Simulation summary

rock-salt PSn was studied in r2SCAN+rVV10, where its unit cell volume equals 169.3 Å³ and its number of formula units Z equals 4.
Within rev-vdW-DF2, AlBN2 (P3m1) is found to have a volume of the unit cell of 63.60 Å³ and a number of formula units Z of 2.
Within r2SCAN+SOC, CaRhAl (P-62m) is found to have a volume of the unit cell (Z = 3) of 170.6 Å³.
CsBiF4 (R-3m) was studied in DFT-PBEsol, where its cell volume (hexagonal axes) equals 351.5 Å³, its number of atoms in the cell equals 18 and its volume per atom equals 19.53 Å³.
Within PET-OMat-S (machine-learned potential), Rb2NaSmCl6 (Fm-3m) is found to have a unit cell volume (40 atoms) of 1298 Å³.
Within PET-OMat-S (machine-learned potential), zinc-blende CdTe is found to have a unit cell volume of 291.0 Å³, a number of formula units Z of 4 and a volume per atom of 36.38 Å³.
Within DFT-PBEsol, In₆Te₇ (P2₁/m, no. 11) is found to have a volume of the conventional unit cell of 784.0 Å³, a number of formula units Z of 2 and a volume per atom of 30.15 Å³.
Within r2SCAN+U, Cr₂O₆U (P3̄1m, no. 162) is found to have a volume of the unit cell (9 atoms) of 100.4 Å³ and a volume per atom of 11.15 Å³.